| compound | space group | case | method | remark | result |
|---|---|---|---|---|---|
| Ba2CaC6O6N6 | R-3, rhombohedral | Si-on-N substitution | r2SCAN with HSE06 band edges | - | (1-/0) acceptor level above the valence band 3.35 eV; (1-/0) acceptor level below the conduction band 2.68 eV |
| Dy3AgGeS7 | P63, hexagonal | Ag on the Dy site | r2SCAN with HSE06 band edges | further charges may be stable; 4f levels left out | (2-/1-) double acceptor level above the valence band 0.98 eV; (2-/1-) double acceptor level below the conduction band 1.95 eV; (4-/2-) transition level above the valence band 2.73 eV; (4-/2-) transition level below the conduction band 0.19 eV |
| BaCu2Se2 | Pnma, orthorhombic | Ba on the Cu site, site 4c at 0.06 0.25 0.89 | r2SCAN with HSE06 band edges | further charges may be stable | (0/1+) donor level above the valence band 1.68 eV; (0/1+) donor level below the conduction band 0.01 eV |
| Li8PbO6 | R-3, rhombohedral | Pb on the Li site, site 6c at 0 0 0.35 | HSE | - | (1+/3+) transition level above the valence band 2.01 eV; (1+/3+) transition level below the conduction band 2.07 eV |
| LiHo3Ge2O8F2 | C2/c | Li vacancy | HSE | further charges may be stable; 4f levels left out | (1-/0) acceptor level above the valence band 0.89 eV; (1-/0) acceptor level below the conduction band 5.29 eV |
| CdSnAsP | I212121, orthorhombic | Pm-on-Cd substitution | HSE | 4f levels left out | (0/1+) donor level above the valence band 0.75 eV; (0/1+) donor level below the conduction band 0.00 eV |
| MgO | Fm-3m | interstitial Ti | HSE | further charges may be stable | (1+/2+) double donor level above the valence band 5.19 eV; (1+/2+) double donor level below the conduction band 1.36 eV |
| 4H-SiC | P63mc | Ga on Si's site next to interstitial F | HSE | at or just beyond a band edge in HSE06 | (0/1+) donor level above the valence band -0.08 eV; (0/1+) donor level below the conduction band 3.22 eV |
| LaAs2 | P21/c, monoclinic | Sn-on-As substitution, site 4e at 0.28 0.62 0.45 | r2SCAN+rVV10 with HSE06 band edges | - | (1-/0) acceptor level above the valence band 0.16 eV; (1-/0) acceptor level below the conduction band 0.24 eV |
| Rb3Tl2I5 | C2/m | interstitial Tl | r2SCAN+rVV10 with HSE06 band edges | - | (0/1+) donor level above the valence band 2.52 eV; (0/1+) donor level below the conduction band 1.28 eV; (1-/0) acceptor level above the valence band 3.17 eV |
| low quartz (SiO2) | - | As–P defect pair (As_Si–P_Si) | PBE0 | the host may rearrange around As_Si–P_Si(0); the host may rearrange around As_Si–P_Si(-2) | (2-/0) transition level above the valence band 7.23 eV |
| Ba3ZnON2 | P4/mmm, tetragonal | Al-on-Zn substitution | r2SCAN with HSE06 band edges | - | (0/1+) donor level above the valence band 1.05 eV; (0/1+) donor level below the conduction band 0.24 eV |
| Ba2TmNbO6 | Fm-3m, cubic | F-on-O substitution | r2SCAN with HSE06 band edges | further charges may be stable; 4f levels left out | (0/1+) donor level above the valence band 3.95 eV |
| Na3AsS3 | P213, cubic | vacant S site | r2SCAN with HSE06 band edges | - | (1+/2+) double donor level above the valence band 0.45 eV; (1+/2+) double donor level below the conduction band 2.98 eV; (0/1+) donor level above the valence band 1.76 eV; (0/1+) donor level below the conduction band 1.67 eV |
| monoclinic As2Se3 | - | Se interstitial | HSE | - | (0/2+) transition level above the valence band 0.39 eV; (0/2+) transition level below the conduction band 1.68 eV; (2-/0) transition level above the valence band 1.85 eV; (2-/0) transition level below the conduction band 0.22 eV |
| Cd2Si2AsP3 | C2, monoclinic | vacant P site, site 4c at 0.25 0.24 0.3 | DD-RSH-CAM | further charges may be stable | (1+/3+) transition level above the valence band 0.14 eV; (1+/3+) transition level below the conduction band 1.79 eV; (0/1+) donor level above the valence band 0.86 eV; (0/1+) donor level below the conduction band 1.08 eV; (1-/0) acceptor level above the valence band 0.97 eV; (1-/0) acceptor level below the conduction band 0.96 eV |